MgGaAlF6 in P312 by DFT (r2SCAN) => gap slope with pressure -58.7 meV/GPa, calculated gap slope with log volume 2.38 eV, calculated least direct gap slope with log volume 2.17 eV, hydrostatic bulk modulus 40.4 GPa
Zn4Be3Si3O12S in P-43n by DFT (r2SCAN) => gap slope with pressure 43.4 meV/GPa, calculated gap slope with log volume -5.89 eV, calculated least direct gap slope with log volume -5.57 eV, hydrostatic bulk modulus 136 GPa
vanadium(III) oxyfluoride in P2₁, No. 4 by r2SCAN+U => gap slope with pressure -9.5 meV/GPa, calculated gap slope with log volume 1.59 eV, calculated least direct gap slope with log volume 1.59 eV, log moment slope with log volume 0.15, hydrostatic bulk modulus 166 GPa
zinc metaarsenite in P4₂/mbc, No. 135 by DFT (r2SCAN) => gap slope with pressure 12.7 meV/GPa, calculated gap slope with log volume -0.73 eV, calculated least direct gap slope with log volume -0.29 eV, hydrostatic bulk modulus 57.6 GPa